Computed values

[r2SCAN] LiNbSiAs (P4/nmm, #129): net moment = 0.00 μB per formula unit
[r2SCAN] Gd3InMo6O24 (P1, #1) (remark: the magnetic order is undecided): net moment = 21.00 μB per formula unit
[LAK] W2CoPtNi2 (P4mm, #99) (remark: another spin order may be lower): net moment = 2.92 μB per formula unit
[r2SCAN] Y2IrGa8 (P4/mmm, #123): net moment = 0.00 μB per formula unit
[r2SCAN] Sc3AlO3N2 (P3m1, #156): net moment = 0.00 μB per formula unit
[r2SCAN] La2Ir3Al3 (P4/nmm): net moment = 0.00 μB per formula unit
[optB86b-vdW] Tl3In2Cl7 (R3, #146): net moment = 0.00 μB per formula unit
[r2SCAN] MgZrCu2 (Fm-3m, #225): net moment = 0.00 μB per formula unit
[r²SCAN+rVV10] Na2SrTeI2 (Pmmn, #59): net moment = 0.00 μB per formula unit
[r²SCAN+U] SrCuP2O7 (P21/c, #14): net moment = 0.00 μB per formula unit
[r2SCAN] MgNbPt (F-43m, #216): net moment = 0.00 μB per formula unit
[HISS] Ti3Au5 (P4/mmm, #123): net moment = 3.67 μB per formula unit